Calculated properties

According to r²SCAN+rVV10, SrCuPF (space group P4/nmm, tetragonal) has a volume of the conventional unit cell (Z = 6) of 395.0 Å³ and a volume per atom of 16.46 Å³. According to SevenNet-l3i5 (machine-learned potential), Cd₂Ge₂PBi₂As (space group P1, triclinic) has a unit cell volume (8 atoms) of 241.6 Å³. At the r²SCAN+U level, calcium titanium fluoride (CaTiF₆) (space group Fm3̄m, cubic) shows a unit cell volume (Z = 4) of 560.6 Å³. According to r2SCAN meta-GGA, LaSc₂Zn intermetallic (space group P4/mmm, tetragonal) has a volume of the unit cell of 99.00 Å³, a number of atoms in the cell of 4 and a volume per atom of 24.75 Å³. According to DFT (PBE), NiCuAl₂ intermetallic (space group Fm3̄m, cubic) has a cell volume (16 atoms) of 202.2 Å³. At the HSEsol level, Nb4AlGeC2 (space group P-6m2) shows a cell volume V (Z = 1) of 112.2 Å³ and a volume per atom of 14.02 Å³. According to r2SCAN meta-GGA, copper manganese vanadium sulfide (CuMnVS₄) (space group P4̄2c, tetragonal) has a unit cell volume (14 atoms) of 352.8 Å³. At the PET-OMat-S (machine-learned potential) level, ordered Nb₀.₂₅Ta₀.₇₅Si (space group Pmmm, orthorhombic) shows a volume of the unit cell (8 atoms) of 128.3 Å³ and a volume per atom of 16.03 Å³.